1. monoclinic Bi2OS2 in C2/m, evaluated at temperature T = 300 K: r2SCAN+rVV10 phonon thermal conductivity 2.3 W/m-K, lattice thermal conductivity κ_pure of isotopically pure material 2.3 W/m-K, phonon thermal conductivity κph in grains of size 100 nm 1.9 W/m-K, lattice thermal diffusivity 1.4 mm²/s, isochoric volumetric heat capacity 1.61 MJ/(m³ K), heat-capacity-weighted anharmonic linewidth (% of frequency) 4.1
2. CaMg6ZnO8 in P4/mmm, at 300 K: DFT-r2SCAN phononic part of the thermal conductivity for heat flow along the crystallographic a axis 10 W/m-K, κph ∥ b 10 W/m-K, κL along c 7.2 W/m-K